Compound; Symmetry; Theory; Calculated electronic band gap [eV]
Na4BeAs2; R-3m; HSE06; 1.27
AgMoO₂F₄; P1̄; HSE06; 2.53